Computed values

According to PET-OMat-S (machine-learned potential), Sn<sub>4</sub>Au<sub>4</sub>CaSr in P4mm has a cell volume of 256.4 Å³ and a number of formula units Z of 1.
According to HSE06, Cu<sub>5</sub>Ru in Pm has a cell volume (6 atoms) of 73.60 Å³ and a volume per atom of 12.27 Å³.
At the r²SCANh level, K3In2Te4 in Pnnm shows a cell volume of 703.6 Å³ and a number of formula units Z of 2.
According to PBEsol, SnAgN in P6<sub>3</sub>mc has a cell volume (6 atoms) of 95.43 Å³.
According to Stillinger-Weber (force field), Zn<sub>2</sub>SSe in P3m1 has a cell volume of 85.70 Å³ and a number of formula units Z of 1.
According to PBEsol, AgCl in F-43m has a cell volume of 199.8 Å³ and a number of atoms in the cell of 8.
According to HSEsol, CdCuLiGeS<sub>4</sub> in I-4 has a cell volume (16 atoms) of 323.4 Å³.
At the r²SCAN+U level, Cr<sub>2</sub>O<sub>5</sub>P in C2/c shows a cell volume (Z = 4) of 358.1 Å³.
At the PBEsol0 level, SiSe<sub>2</sub> in P6<sub>3</sub>22 shows a cell volume of 391.9 Å³ and a number of formula units Z of 4.
According to PBEsol, CrYF<sub>6</sub> in R-3 (remark: doubtful: two programs disagree under PBEsol) has a cell volume (hexagonal axes, Z = 3) of 400.7 Å³ and a volume per atom of 16.69 Å³.
According to PET-MAD-S 1.6 (machine-learned potential), V<sub>6</sub>SiAs in Pm-3 has a cell volume (Z = 1) of 103.5 Å³.
According to r²SCAN+rVV10, TlNa<sub>3</sub>K<sub>2</sub>Br<sub>6</sub> in C2/m has a cell volume of 726.0 Å³ and a number of formula units Z of 2.
According to r2SCAN, Hf2Ni3PdAl2 in P-4m2 has a cell volume (8 atoms) of 115.6 Å³.
At the SevenNet-l3i5 (machine-learned potential) level, CaSb<sub>2</sub>O<sub>4</sub> in C2/m (remark: doubtful: it relaxed to a cell whose proportions differ from the given one's by over 8%) shows a cell volume of 242.9 Å³ and a number of atoms in the cell of 14.
According to r2SCAN, Pt<sub>3</sub>Ni<sub>2</sub>Ta<sub>2</sub>Sc<sub>2</sub> in I4/mmm has a cell volume (Z = 2) of 288.9 Å³.
According to PBEsol, Zn<sub>4</sub>HgMg<sub>3</sub>Se<sub>8</sub> in P3m1 has a cell volume of 393.5 Å³ and a number of formula units Z of 1.
At the WC level, W<sub>2</sub>VTi in F-43m shows a cell volume (Z = 4) of 241.8 Å³.
At the HSE06 level, ScLiS<sub>2</sub> in R-3m shows a cell volume (hexagonal axes) of 213.4 Å³, a number of formula units Z of 3 and a volume per atom of 17.78 Å³.
According to optB86b-vdW, Sc<sub>2</sub>Sb in P4/nmm has a cell volume of 136.9 Å³ and a number of atoms in the cell of 6.
At the r²SCAN+rVV10 level, TiGeSi in Cmcm shows a cell volume of 180.2 Å³, a number of formula units Z of 4 and a volume per atom of 15.02 Å³.
According to HSEsol, In3Se2S2 in C2/m has a cell volume (Z = 2) of 323.3 Å³.
At the r2SCAN level, Pb<sub>3</sub>MoS<sub>6</sub>Se<sub>2</sub> in C2/m shows a cell volume of 640.2 Å³ and a number of atoms in the cell of 24.
At the optB88-vdW level, InAlN<sub>2</sub> in P-4m2 shows a cell volume of 52.52 Å³, a number of formula units Z of 1 and a volume per atom of 13.13 Å³.
At the r2SCAN level, CuAgRb<sub>2</sub>F<sub>6</sub> in Fm-3m shows a cell volume of 606.8 Å³, a number of atoms in the cell of 40 and a volume per atom of 15.17 Å³.